Computed values

We ran r²SCAN and r²SCAN+rVV10 on CdSe [P42/mnm] (remark: has imaginary modes) and found that its ωLO,max is 221 1/cm. In experiments on CdSe (wurtzite, P63mc), the zone-centre LO phonon is 209 cm⁻¹ (A1).

When Zn3InPS3 [R3m] is calculated with r²SCAN+rVV10, the average volume per atom is 21.0 Å^3/atom.

We ran DFT (PBEsol) on Ti4CoNi8Al3 [P4/mmm] (pressurized to 8 GPa) and found that its average volume per atom is 11.7 Å^3/atom.

When amorphous In50Ga30Ge20 oxide is calculated with r²SCAN+rVV10 (remark: a learned potential made the glass; this method failed its lab check; its conductivities tend to be low), the harmonic (Allen-Feldman) thermal conductivity at 600 K is 0.854 W/m·K.